DFT results

At the r2SCAN + spin-orbit coupling level, Au5Rb7O2 (space group No. 71) (remark: The undoped crystal's own electrons and holes change the coefficient by 10 μV/K or more up to 10¹⁸ per cm³ at 600 K and up to 10²⁰ at 900 K, and the second set's often at heavier doping and lower temperature too. Those values, of which some even have their sign reversed, hang on the gap, and on giving electrons and holes the same relaxation time. r2SCAN usually makes a gap too narrow) shows an intrinsic Seebeck coefficient at 600 K of -574 uV/K and an intrinsic Seebeck coefficient at 900 K of -435 uV/K. At the r²SCAN level, AlBi3Ag3S8 (space group No. 166) shows an E_form of -0.4 eV per atom. At the r2SCAN+U level, CrNb3(PO4)6 (space group R3) shows an elastic constant C11 of 146 GPa, an elastic constant C12 of 29.8 GPa, an elastic constant C13 of 51.2 GPa, an elastic constant C33 of 72.2 GPa, an elastic constant C44 of 55.2 GPa and an elastic constant C14 of -10.7 GPa. According to r²SCAN, In2Cu2Sr (space group No. 12) has a plasma frequency of 5.30 eV, a Fermi velocity v_F (rms) of 6.68 ×10⁵ m/s, an electrical resistivity times electron MFP of 12.9 ×10⁻¹⁶ Ω m², a minimum unscreened plasma frequency of 4.68 eV, a maximum plasma energy ħω_p of 5.67 eV and a resistivity–mean free path product along the best axis of 11.9 ×10⁻¹⁶ Ω m². According to r²SCAN, PdNi4Ti (space group No. 216) has an elastic constant C11 of 330 GPa, an elastic constant C12 of 147 GPa and an elastic constant C44 of 109 GPa. According to r²SCAN, RaCa2C2O6F2 (space group No. 63) has a first-neighbor distance r(C–O) of 1.28 Å, a first-neighbor distance r(Ca–F) of 2.30 Å and a first-neighbor distance r(Ra–F) of 2.80 Å. At the r²SCAN level, Ru2Sc3Si4 (space group No. 12) shows a bulk modulus B_0 of 135 GPa. At the PET-MAD-S 1.6 (machine-learned potential) level, Al4GaN2P3 (space group No. 160) ((10-10) biaxial strain, ε = +1.6%) shows a V/N of 17 Å3/atom. At the r2SCAN-L level, Ag3Nb (space group No. 129) shows an electronic density of states near the Fermi level (within about 0.2 eV) of 0.453 states/eV per atom. According to HSE06, a neutral In vacancy defect (next to 2 As and 2 P) in In5P2AsSb2 (space group No. 8) (periodic cell with 30 atoms) has a theoretical largest gap near E_F of 0.427 eV and a theoretical E_LUMO − E_HOMO of 0.000 eV. At the HSE06 level, Ti4CuNi2Pt (space group No. 99) (same cell size and shape as PtNi2CuAl4) shows an electronic density of states near the Fermi level (within about 0.2 eV) of 0.750 states/eV per atom. According to r²SCAN, Ru6CoV5 (space group No. 65) has a first-neighbor distance r(V–Ru) of 2.52 Å and a first-neighbor distance r(Co–Ru) of 2.60 Å.